| formula | symmetry | system | method | remark | specific surface energy [J m-2] |
|---|---|---|---|---|---|
| Ti₃Pd₂ | P4/mmm, no. 123 | (111) slab | r2SCAN meta-GGA | - | 1.9 |
| Ag₂ZnIn₂S₅ | C222₁, no. 20 | (510) slab | r2SCAN+rVV10 | - | 0.6 |
| ScTa(PO4)2(SO4) | Cc | (001) surface | r2SCAN meta-GGA | - | 1.2 |
| TiCu2Al | P63/mmc | (10-10) surface, 10.6 Å film | EAM (force field) | - | 1.6 |
| Ta₂Mo₃ | P4/mmm, no. 123 | (110) slab, 4.5 Å film | EAM (force field) | - | 2.1 |
| Zr₃RuC | P4/mmm, no. 123 | (110) slab | DFT (PBEsol) | - | 1.8 |
| TiPd₃Al | Cmcm, no. 63 | (010) slab, terminated by 2 Pd over TiAl | r2SCAN meta-GGA | - | 1.7 |
| FeIr2 | Immm | (015) surface | r2SCAN meta-GGA | - | 2.4 |
| Rb₄Hf₄Ge₃O₁₆ | R3m, no. 160 | (112̄0) slab | r2SCAN meta-GGA | - | 1.0 |
| B2 TiRh | Pm-3m | (100) surface, ending in half a plane of Ti over Rh | r2SCAN meta-GGA | - | 2.4 |
| CrF₃ | R3̄c, no. 167 | (112̄0) slab, terminated by 2 F over F | r2SCAN+U | - | 1.2 |
| CaRh₂Ge₂ | I4/mmm, no. 139 | (100) slab, 4.1 Å film | MACE-MPA-0 (machine-learned potential) | - | 1.2 |
| WC-type VN | - | (112̄0) slab | r2SCAN meta-GGA | - | 3.6 |
| In₂GeSe₄ | C2/m, no. 12 | (110) slab, terminated by half a layer of Ge over Se | r2SCAN+rVV10 | - | 0.4 |
| NiZn₃ | Cm, no. 8 | (001) slab, no spin | r2SCAN meta-GGA | - | 1.5 |
| CF-type CaAl₂O₄ | - | (001) slab | r2SCAN meta-GGA | - | 1.7 |
| Ni₃Si₂ | Cmcm, no. 63 | (110) slab, no spin | r2SCAN meta-GGA | - | 1.7 |
| Au₂SiS₃ | Fmmm, no. 69 | (010) slab | r2SCAN+rVV10 | - | 0.1 |
| Bi₄SbS₇ | Cm, no. 8 | (101) slab | r2SCAN+rVV10 | - | 0.3 |
| Cd2Ge2As3P | C2 | (201) surface | r2SCAN meta-GGA | - | 0.7 |
| MnPd₅S | P4/mmm, no. 123 | (001) slab, terminated by half a layer of S over 2 Pd | r2SCAN meta-GGA | - | 0.8 |
| MnSi₂ | Cmce, no. 64 | (110) slab | r2SCAN meta-GGA | - | 1.6 |
| ErAl₃Ge₃ | R3̄, no. 148 | (112̄6) slab | r2SCAN meta-GGA | - | 0.9 |
| HfAl | Pnma, no. 62 | (100) slab | r2SCAN meta-GGA | - | 2.0 |
| Ti₅In₄Al | P4/mmm, no. 123 | (101) slab, 8.7 Å film | r2SCAN meta-GGA | - | 1.7 |
| Bi₃InSe₆ | R3m, no. 160 | (0001) slab | r2SCAN+rVV10 | - | 0.1 |
| Ce5Nb2O12 | C2/m | (11-1) surface | r2SCAN meta-GGA | - | 1.0 |
| Ba3B6O11F2 | P21 | (001) surface, ending in BaO over BO | r2SCAN meta-GGA | - | 0.8 |
| MgGa₄Se₇ | Imm2, no. 44 | (141) slab | r2SCAN meta-GGA | - | 0.4 |
| Sr₂Fe₃RuSi₄ | P1, no. 1 | (11̄2) slab | r2SCAN meta-GGA | - | 1.2 |
| Mg₂PtCu₃ | R3̄m, no. 166 | (112̄3) slab | r2SCAN meta-GGA | - | 1.5 |
| Ni₄Au₃ | I4/mmm, no. 139 | (100) slab, 5.5 Å film | r2SCAN meta-GGA | doubtful: it includes the strain energy of another functional's geometry | 1.3 |